When FeNb2O7 in P-1 is calculated with r²SCAN+U+rVV10, the conventional cell volume is 574.8 Å³ and the number of formula units Z is 4.

We ran PBE on YAlSi in Cmcm and found that its conventional cell volume (12 atoms) is 236.3 Å³ and its volume per atom is 19.69 Å³.

When trigonal Co₂NiSi₆ in P3̄m1 is calculated with r2SCAN, the conventional cell volume (9 atoms) is 113.4 Å³.

We ran rev-vdW-DF2 on monoclinic Ge₄SSeTe₂ in Cm and found that its conventional cell volume is 807.6 Å³, its number of atoms in the cell is 32 and its volume per atom is 25.24 Å³.

When tetragonal Sr₂BiTaO₆ in P4/mmm is calculated with r2SCAN, the conventional cell volume is 152.3 Å³ and the number of atoms in the cell is 10.

When GeSi7 in Cm is calculated with HSE06, the conventional cell volume is 326.7 Å³ and the number of atoms in the cell is 16.

When laurite (RuS₂) is calculated with PBEsol, the conventional cell volume is 173.7 Å³ and the number of atoms in the cell is 12.

We ran HSE06 on tetragonal HfZrMo₂ in P4/mmm and found that its conventional cell volume is 72.70 Å³ and its number of formula units Z is 1.

When Y2SnGe in Pm is calculated with rev-vdW-DF2, the conventional cell volume is 99.70 Å³ and the number of formula units Z is 1.

We ran r²SCAN+rVV10 on tetragonal AlBP₂ in I4̄2d and found that its conventional cell volume is 250.1 Å³, its number of formula units Z is 4 and its volume per atom is 15.63 Å³.

We ran HSE06 on orthorhombic TiZnSi in Cmcm and found that its conventional cell volume is 180.3 Å³ and its number of formula units Z is 4.

When NaCl-type VH is calculated with r2SCAN, the conventional cell volume (8 atoms) is 60.32 Å³.